{"formula": "LaOPZn", "sg": "P4/nmm, tetragonal", "case": "phosphorus vacancy", "xc": "r2SCAN with HSE06 band edges", "remark": "further charges may be stable", "(1+/0) charge transition level above the VBM [eV]": 1.43, "donor ionization energy (1+/0) [eV]": 0.01}
{"formula": "MgRhSc2", "sg": "Fm-3m, cubic", "xc": "r2SCAN", "mean atomic volume [A^3/atom]": 18.9}
{"formula": "RbBF4", "sg": "Pnma", "case": "(001) surface", "xc": "r2SCAN", "specific surface energy [J m⁻²]": 0.15}
{"formula": "SnW3", "sg": "Pm-3n, cubic", "xc": "PBEsol", "bulk modulus K [GPa]": 263}
{"formula": "Cs3GeCl7", "sg": "P4/mbm", "xc": "r2SCAN+rVV10", "mean atomic volume [A^3/atom]": 31.3}
{"formula": "AsP", "case": "lead-for-arsenic substitution in a sheet, 1 in 16", "xc": "PBEsol+D3(BJ)", "remark": "doubtful: a missing or small moment may come from starting with too little spin, or none", "work function Φ [eV]": 5.48}
{"formula": "AlBi2O6Sc", "sg": "R3, rhombohedral", "xc": "MS1", "conduction-band effective mass [m_e]": 0.54}
{"formula": "AgCd2InS4", "sg": "Cm, monoclinic", "xc": "r2SCAN+rVV10 shifted to the HSE06 gap", "calculated energy difference ΔE (absorption onset minus band gap) [eV]": 0.12, "absorption threshold for vertical transitions at α = 10 μm⁻¹ [eV]": 3.72, "α_dir(589 nm) [per μm]": 4.9, "ideal solar cell efficiency for a 0.5 μm thick absorber with direct absorption only [%]": 29.1}
{"formula": "Al2Ge2O7", "sg": "C2/c, monoclinic", "case": "germanium vacancy", "xc": "HSE06", "remark": "further charges may be stable", "(2+/1+) charge transition level above the VBM [eV]": 1.98, "(2+/1+) charge transition level below the CBM [eV]": 3.64, "(1+/0) charge transition level above the VBM [eV]": 2.11, "donor ionization energy (1+/0) [eV]": 3.51, "(0/2−) charge transition level above the VBM [eV]": 2.79, "(0/2−) charge transition level below the CBM [eV]": 2.83}
{"formula": "amorphous SiCaOxNy (Si:Ca = 68:32, O:N = 46:54)", "xc": "r2SCAN+rVV10", "remark": "a learned potential made the glass", "mass density [g/cm³]": 2.90}
{"formula": "iron(III) titanate", "sg": "P-1, triclinic", "xc": "HSE06, on the structure from r2SCAN+U, of the electrons alone, at long wavelengths", "real part of the refractive index": 2.420, "birefringence magnitude": 0.109, "lab value": "Fe2TiO5 (pseudobrookite, Cmcm): refractive index 2.39 (at 589 nm)"}
{"formula": "CaPdPO6", "sg": "P312", "case": "-3.6% biaxial strain in the (0001) plane", "xc": "HSE06", "calculated bandgap energy [eV]": 0.00}